With r2SCAN + SOC, we obtain for electrons in Ba5P2O2 (Ima2) a maximum S²σ/τ at room temperature of 4.4 ×10¹⁰ W/(m K² s), a maximum S²σ/τ at 600 K of 12 ×10¹⁰ W/(m K² s) and a maximum S²σ/τ at 900 K of 20 ×10¹⁰ W/(m K² s).
Calculations on BiMgCa2As (Cmc21, orthorhombic) with r²SCAN yield a lowest zone-center optical phonon frequency (negative if imaginary) of 53.87 cm-1, a lattice thermal conductivity at room temperature, averaged over x, y and z of 1.412 W/(m K) and an isotropic average of the lattice thermal conductivity tensor at room temperature in the absence of isotopic disorder of 1.428 W/(m K).
Calculations on indium trichloride (InCl3) (C2/m, monoclinic) with vdW-DF-C09 yield a B0 of 19 GPa.
With r2SCAN+rVV10 shifted to the HSE06 gap, we obtain for Ca6Br5Cl7 (Amm2, orthorhombic) an index of refraction along a at a wavelength of 589 nm of 1.74, a refractive index along the b axis at 589 nm of 1.69 and an index of refraction for c-polarized light (589 nm) of 1.73.
With r²SCAN, we obtain for BeCP2 (I-42d, tetragonal) an average volume per atom of 19.3 Å³/atom.
With r²SCAN, we obtain for RhNb2Ti8 (C2/m, monoclinic) a Nb-site Vzz of -3.28 ×10²¹ V/m², an EFG asymmetry parameter η at the Nb site of 0.46, an absolute value of the nuclear quadrupole coupling constant of niobium of 25.4 MHz, a highest NQR transition frequency for Nb of 4.16 MHz, a Rh-site Vzz of -3.18 ×10²¹ V/m² and an EFG asymmetry parameter η at the Rh site of 0.92.
Calculations on KLaO2 (R-3m) (at 300 K) with r²SCAN yield a phonon thermal conductivity of 4.7 W/(m K), a κ_lat without phonon-isotope scattering of 4.7 W/(m K), a phonon thermal conductivity κph in grains of size 100 nm of 3.5 W/(m K), a lattice thermal diffusivity of 2.3 mm²/s, a volumetric heat capacity at constant volume of 2.01 MJ/(m³ K) and a mode-heat-capacity-weighted average anharmonic linewidth as a percentage of frequency of 3.5.
With r2SCAN with HSE06 band edges, we obtain for V_Zn in Zn4MgS5 (P3m1, trigonal) (1b site at fractional coordinates 1/3, 2/3, 0.7, optimal growth conditions for forming this defect) a formation energy in the +2 charge state with the Fermi level at the valence band maximum of 1.29 eV, a formation energy in the -1 charge state with the Fermi level at the valence band maximum of 3.21 eV and a formation energy in the -2 charge state with the Fermi level at the valence band maximum of 4.64 eV.
With r2SCAN+rVV10 with HSE06 band edges, we obtain for P63/mmc PtSb(10-10) on Cm AlGa3N4(010) [wurtzite (11-20)] (remark: this method failed a lab check: a barrier's change between two metals on one substrate) a Schottky barrier Φn of 1.55 eV and a Schottky barrier Φp of 2.19 eV.
With r²SCAN, we obtain for C15b Be5Au a density of states at the Fermi level of 0.15 per eV per atom.
Calculations on ZnTiZr2C (P4/mmm, tetragonal) with r²SCAN yield a Zr-site Vzz of -21.8 ×10²¹ V/m², an EFG asymmetry parameter η at the Zr site of 0.01, an absolute value of the nuclear quadrupole coupling constant of zirconium of 92.8 MHz, a highest NQR transition frequency for Zr of 27.8 MHz, a Ti-site Vzz of -14.1 ×10²¹ V/m² and an EFG asymmetry parameter η at the Ti site of 0.00.
With r²SCAN, we obtain for TaNiBa4O8 (Cmmm, orthorhombic) (remark: doubtful) an orientationally averaged effective hole mass (harmonic average) of 0.792 mₑ.
With r²SCAN, we obtain for Al2MnTi5 (I4/mmm, tetragonal) a B0 of 99 GPa.
Calculations on Cr2Ti2HfN5 (R3m, rhombohedral) (-3.6% equibiaxial strain in (10-10)) with LDA yield a total magnetic moment per atom of 0.39 Bohr magnetons per atom.
Calculations on Fm-3m Cs2TeCl6(110) on P21/m HfS3(001) with r2SCAN+rVV10 with HSE06 band edges yield a VBO (Cs2TeCl6 − HfS3) of -0.347 eV and a CBO (Cs2TeCl6 − HfS3) of 0.904 eV.
Calculations on Ag2NiGeS4 (P1) with r2SCAN and PBEsol+U (remark: signs depend on the cell's orientation) yield an e11 component of the piezoelectric stress tensor of 0.00 C m⁻², an e12 component of the piezoelectric stress tensor of -0.07 C m⁻², an e13 component of the piezoelectric stress tensor of 0.04 C m⁻², an e14 component of the piezoelectric stress tensor of 0.34 C m⁻², an e15 component of the piezoelectric stress tensor of 0.05 C m⁻² and an e16 component of the piezoelectric stress tensor of -0.15 C m⁻².
With r²SCAN, we obtain for Cu4Au (Immm) an interband part of Im ε(ω) at a photon energy of 0.5 eV of 79, an interband part of Im ε(ω) at a photon energy of 0.75 eV of 24, an interband part of Im ε(ω) at a photon energy of 1 eV of 10, an interband part of Im ε(ω) at a photon energy of 1.25 eV of 4.6, an interband part of Im ε(ω) at a photon energy of 1.5 eV of 3.0 and an interband part of Im ε(ω) at a photon energy of 2 eV of 8.8.
With revPBE, we obtain for perovskite europium(II) titanate (Pm-3m, cubic) a spin magnetic moment of Eu of 6.65 μB.
With r2SCAN+rVV10, we obtain for MgNa2SiS4 (I-42m, tetragonal) a calculated band gap of 3.93 eV.
With PBEsol, we obtain for Zr5Ta2 (I4/mmm, tetragonal) a lowest zone-center optical phonon frequency (negative if imaginary) of 52.37 cm-1.
With PBEsol, we obtain for cubic dizirconium carbide an E_f of -0.71 eV atom⁻¹.
With r²SCAN, we obtain for KMgCoH6 (P312) an average volume per atom of 11.5 Å³/atom.
With r²SCAN, we obtain for Pt5RuSc6 (Cmmm, orthorhombic) a density of states at the Fermi level of 0.54 per eV per atom.
Calculations on CdMg2S2Se (R3m) (at 2 GPa) with HSE06 yield a ΔV/V of -3.337 %.
Calculations on CrMnSi2 (P21) with r²SCAN yield a worst-axis ρ0λ of 33.7 ×10⁻¹⁶ Ω m² and a transport spin polarization of -99 %.
Calculations on BiIrCa4 (C2/c, monoclinic) with r²SCAN yield a total spin magnetic moment with spin-orbit coupling of 0.24 μB per formula unit.
Calculations on CrCa2N3 (P-1, triclinic) with r2SCAN shifted to the HSE06 gap yield a calculated absorption onset energy minus bandgap of 0.14 eV, an energy at which direct absorption first reaches 10 per micrometre of 2.46 eV, an absorption coefficient at 589 nm from direct transitions of 0.00 per μm and an ideal solar conversion efficiency of a 0.5 micron thick PV cell without phonon-assisted absorption of 17.4 %.
Calculations on holes in Sr4As2O (I4/mmm, tetragonal) with HSE06 + SOC yield a S (900 K, doping 1e+18 cm⁻³) of 682 μV/K, a S (900 K, doping 1e+19 cm⁻³) of 484 μV/K, a S (900 K, doping 1e+20 cm⁻³) of 290 μV/K and a S (900 K, doping 1e+21 cm⁻³) of 129 μV/K.
With r²SCAN, we obtain for CuCeK2F8 (P-1, triclinic) an electron density-of-states effective mass of 16 mₑ, a Nc at room temperature of 1.7e+21 cm⁻³, an energy distance to the next-lowest conduction band with the same spin orientation of 0.03 eV, an energy of the opposite-spin conduction band minimum above the CBM of 0.03 eV, a hole effective mass of 8.2 mₑ and a valence-band density-of-states effective mass of 9.6 mₑ.
With r2SCAN+rVV10, we obtain for Al5Hf20NaTe10 (P4/m, tetragonal) a mass per unit volume of 9.49 g/cm3, a signed distance to the hull of all other phases (positive above) of 75 meV/atom, a cohesive energy of 5.54 eV atom⁻¹ and a total DOS at the Fermi energy of 0.23 per eV per atom.
With r2SCAN+rVV10, we obtain for SbSeS5 (P1, triclinic) a second-order elastic constant C24 of 1.3 GPa, a second-order elastic constant C25 of -0.1 GPa, a second-order elastic constant C26 of -0.4 GPa, a second-order elastic constant C34 of -0.3 GPa, a second-order elastic constant C35 of 1.5 GPa and a second-order elastic constant C36 of -1.0 GPa.
Calculations on CdBeO2 (I-42d, tetragonal) (under 3 GPa) with LDA yield a calculated band gap of 1.52 eV.